Simulation summary

| formula | symmetry | case | theory | remark | result |
|---|---|---|---|---|---|
| Cl1 Te1 | R-3m, No. 166 | - | r2SCAN, of the electrons alone | - | Δn 1.490; RI 3.443 |
| ordered Ba0.5Ca0.5O | R-3m, No. 166 | - | r2SCANh | - | theoretical bandgap 3.72 eV |
| TiAgCuAl | P4mm | - | SevenNet-0 (machine-learned potential) | doubtful: it relaxed to a cell whose proportions differ from the given one's by over 8% | G_VRH 37.29 GPa; VRH Young's modulus 102.0 GPa; C11 155.9 GPa; C12 109.8 GPa; C13 119.7 GPa; C33 145.3 GPa |
| perovskite SrIrO3 | - | - | PBE | - | maximum local magnetic moment 0.11 μB; net magnetization 0.04 T; abs((N_↑ − N_↓)/(N_↑ + N_↓)) at E_F 8 %; energy gain of the FM state over the most stable alternative spin configuration 0.0 meV per magnetic atom |
| indium gallium nitride (In2GaN3) | P-3m1, No. 164 | biaxially strained by +3% in the (0001) plane, cell otherwise fixed | optB88-vdW | - | theoretical bandgap 0.00 eV |
| 1T-titanium(IV) telluride | P-3m1, No. 164 | 2D form, 1-layer-thick film | r2SCAN+D3(BJ)-ATM | - | energy of cleavage 0.34 J/m2 |
| Pd2VGa | I4/mmm | - | r2SCAN | - | maximum local magnetic moment 2.04 μB; net magnetization 0.00 T; abs((N_↑ − N_↓)/(N_↑ + N_↓)) at E_F 0.0 %; energy gain of the FM state over the most stable alternative spin configuration -61 meV per magnetic atom |
| CaCuZn2Al4 | P4/mmm | - | r2SCAN | - | bulk elastic modulus 80 GPa |
| sodium yttrium chromium oxide (NaYCr2O8) | I-4m2, No. 119 | - | an optimally tuned hybrid (PBE-based, with a spin-orbit correction) | - | theoretical lowest direct band gap minus fundamental band gap from the optimally tuned hybrid 0.00 eV |
| intermetallic Ru3Al | Fm-3m, No. 225 | at 12 gigapascals | LAK | - | magnetic moment 0.67 Bohr magnetons per atom |
| Eu2CuZnSn2 | P3m1 | - | r2SCAN+rVV10 | - | maximum local magnetic moment 6.76 μB; net magnetization 0.00 T; abs((N_↑ − N_↓)/(N_↑ + N_↓)) at E_F 0.0 %; energy gain of the FM state over the most stable alternative spin configuration -14 meV per magnetic atom |
| bismuth gallium oxide (BiGaO4) | Cmmm, No. 65 | - | r2SCAN | - | magnetic moment 0.00 Bohr magnetons per atom |